Within r²SCAN+rVV10, Li₂SeBr₆ [P3̄1m] is found to have a mean atomic volume of 26.0 Å^3/atom.
WAuNi2 [I-4m2] was studied in DFT-PBEsol, where its ΔE_f equals 0.15 eV/atom.
Within DFT-r2SCAN, Y6MoO12 [R-3] is found to have an Y root mean square displacement (1D RMSD) at 0 K of 0.035 Å, a Mo root mean square displacement (1D RMSD) at 0 K of 0.031 Å and an O root mean square displacement (1D RMSD) at 0 K of 0.056 Å.
Within DFT-r2SCAN, NaSb(SO4)2 [C2/m] is found to have an average electron effective mass of 1.70 m_0.
Within r²SCAN+rVV10, melt-quenched amorphous B₀.₃₃₃C₀.₆₆₇:H (10 at.% H, mass density 1.807 g cm⁻³) (remark: a learned potential made the glass) is found to have an isotropic pressure of -1.1 GPa.
Experiment gives RbC10 (Im-3) a density of 2.66 g/cm³ (bcc, powder, X-ray Rietveld refinement). Within DFT-r2SCAN, RbC₁₀ [Im3̄] is found to have a formation energy relative to the convex hull of 248 meV atom⁻¹, an E_coh of 6.79 eV/atom and a calculated density of 2.64 g/cm3.
Within r²SCAN+rVV10 with HSE06 band edges, a missing germanium atom in β-GeS₂ (4e (0.34, 0.5, 0.7)) (remark: further charges may be stable) is found to have a number of unpaired electrons (q = +2) of 0.00, a number of unpaired electrons (q = +1) of 1, a number of unpaired electrons (q = 0) of 0.00 and a number of unpaired electrons (q = -2) of 0.00.
Ba₄PNI₂ [P2/m] was studied in DFT-HSE06, where its theoretical energy gap equals 1.77 eV.